cesium rubidium copper antimonide (Cs4RbCuSb2) in R-3m, no. 166 by DFT-r2SCAN -> hole effective mass m_h* harmonically averaged over directions 1.038 m_0
Ga2B3N5 in Cm, no. 8, (010) biaxial strain, ε = +0.75% by DFT-PBEsol (remark: doubtful) -> hole effective mass m_h* harmonically averaged over directions 0.656 m_0
cubic perovskite CsHgF3, (111)-plane biaxial strain: -3.6%, cell clamped out of plane by DFT (LDA) (remark: doubtful) -> hole effective mass m_h* harmonically averaged over directions 0.699 m_0
ScB2N3 in P63/m, no. 176 by rVV10 -> hole effective mass m_h* harmonically averaged over directions 1.186 m_0
Rb2Pt3Te4 in Fmmm by DFT-r2SCAN (remark: doubtful) -> hole effective mass m_h* harmonically averaged over directions 0.497 m_0
Al5As2P2Sb in Imm2, no. 44 by DFT-r2SCAN -> hole effective mass m_h* harmonically averaged over directions 0.352 m_0, Hill shear modulus 44.71 GPa, aggregate Young's modulus Y (VRH) 112.3 GPa, alloy formation enthalpy from the Imm2 parent compounds Al5As4Sb and Al5P4Sb 2.961 meV/atom, VRH Poisson's ratio 0.255, empirical Vickers hardness estimate 6.751 GPa
NaAlSTe in I212121 by DFT-r2SCAN (remark: doubtful) -> hole effective mass m_h* harmonically averaged over directions 1.197 m_0
C7H8N4Te in P21, no. 4, (010) biaxial strain, ε = -2% by HSE06+D3 (remark: doubtful) -> hole effective mass m_h* harmonically averaged over directions 6.567 m_0